DFT results

Compound  Symmetry  Case  Theory  Remark  Result
AuBiSb2  C2/m  -  HSE  -  theoretical band gap with spin-orbit coupling 0.00 eV
Hf6Ni2N  C2/m  -  r²SCAN  -  theoretical band gap with spin-orbit coupling 0.00 eV
SiTe5Y6  C2/m  -  HSE  -  theoretical band gap with spin-orbit coupling 0.00 eV
AuPTe2Y4  P2/m  -  r²SCAN+rVV10  -  theoretical band gap with spin-orbit coupling 0.00 eV
AgLuSn  P63mc  -  HSE  -  theoretical band gap with spin-orbit coupling 0.00 eV
Ir2SnZn  I4/mmm  -  r²SCAN  -  theoretical band gap with spin-orbit coupling 0.00 eV
Ag2Au9In  P4/mmm  -  r²SCAN  -  theoretical band gap with spin-orbit coupling 0.00 eV
AgHoPb  P63mc  -  r²SCAN  4f levels left out  theoretical band gap with spin-orbit coupling 0.00 eV
CdSi0.625Ge0.375P2  I-42d  random substitutional alloy  HSE  -  theoretical band gap with spin-orbit coupling 2.01 eV
Sc0.25Lu0.75VO4  I41/amd  random substitutional alloy  HSE  -  theoretical band gap with spin-orbit coupling 4.38 eV; theoretical gap bowing 0.10 eV
In0.7Sc1.3Si2O7  C2/m  random substitutional alloy  HSE  -  theoretical band gap with spin-orbit coupling 5.76 eV; theoretical gap bowing 1.45 eV
AlBa2Sn3Zn4  P-4m2  -  r²SCAN  -  theoretical band gap with spin-orbit coupling 0.00 eV
Ti2Te3Se  Pm  -  HSE  -  theoretical band gap with spin-orbit coupling 0.00 eV
Am3CeO8  R-3m  -  r²SCAN  -  theoretical band gap with spin-orbit coupling 0.00 eV
CaLiNSn  I4mm  -  HSE  -  theoretical band gap with spin-orbit coupling 0.00 eV
As3Ir4SbSr2  P-4m2  -  r²SCAN  -  theoretical band gap with spin-orbit coupling 0.00 eV